DFT results

r²SCAN and r²SCAN+rVV10 run on Tl(IO3)3 (space group R-3) finished: highest polar LO phonon frequency = 814 cm-1
r²SCAN+rVV10 and HSE06 run on Nb2AgF12 (space group P-1) finished: highest polar LO phonon frequency = 757 cm-1